Compound; Space group; System; Method; Remark; Result
VMnIr2; P4/mmm; -; r²SCAN; metallic, and in good metals electrons carry most of the heat; "Pugh's ductility index (B/G) 1.78; P-wave velocity VP 5.29 km/s; transverse elastic wave velocity vt 3.00 km/s; Debye velocity 3.33 km/s; Debye temperature TD 416 K; glass limit of κ_lat 1.1 W/m·K"
Cd2SSe; I41/amd; +1.5% biaxial strain in the (001) plane, other dimensions held; GGA-PBEsol; -; "density of states N(E) averaged over approximately EF ± 0.2 eV 0.241 states/eV per atom; E(ε) − E(0) 5.014 meV per atom; average in-plane normal stress (+ tensile, − compressive) 2.433 GPa"
tetragonal BiAl2P; I-42d, No. 122; at a temperature of 300 K; r2SCAN+rVV10; -; "50% quantile of the κL-weighted phonon frequency distribution for a 100 nm grain size 53 1/cm; 90% quantile of the κL-weighted phonon frequency distribution for a 100 nm grain size 193 1/cm"
single-layer Sb2Te3 in contact with TiS2; -; -; r2SCAN+rVV10 with HSE06 band edges; this method failed a lab check: a barrier's change between two contacts, against spectra; "Schottky barrier to the conduction band 0.562 eV; Schottky barrier to the valence band 0.172 eV"
AgBiSnSe4; Imma; -; r2SCAN+rVV10; -; bandgap calculated with spin–orbit coupling (SOC) 0.00 eV
orthorhombic CdPd3Sr3; Cmcm, No. 63; -; r²SCAN; -; "G 20 GPa; modulus of elasticity 54 GPa"
tetragonal Pd5CoTe; P4/mmm, No. 123; double counting: fixed, bands: pbesol, kelvin: 600; PBEsol+DMFT at 600 K with a fixed double counting; -; share of the density of states projected onto magnetic ions at the poorer gap edge in dynamical mean-field theory (0 if there is no gap or a wide band sets it) 0.00 %
trigonal ZnMg2O3; P-3m1, No. 164; nitrogen dopant on an oxygen site, 2d position, fractional coordinates 1/3, 2/3, 0.83; r2SCAN with HSE06 band edges; -; "zero-phonon line for electron capture in charge state 0 2.99 eV; Franck-Condon shift dFC for capture of an electron by a center of charge 0 1.08 eV; average phonon energy for electron capture in charge state 0 63 meV; lower limit on the Huang–Rhys factor for electron capture by a center of charge 0 17.2; peak emission energy Eem for electron capture at charge 0 (if radiative) 1.91 eV"